AM05 run on Sr2HfS4 [#139] finished: calculated VBM–CBM gap = 0.5 eV